DFT results

CuAu-ordered Ga2AsP [P-4m2] | strained cells' levels (r2SCAN, without spin-orbit coupling) | CBM deformation potential E_def: 6.4 eV